With r2SCAN+rVV10, we obtain for MgNa₂GeTe₄ [I4̄] a cell volume V of 540.8 Å³ and a number of formula units Z of 2.
With PBEsol, we obtain for La₂C₂P₄ClF [Pm] a cell volume V of 207.9 Å³ and a number of atoms in the cell of 10.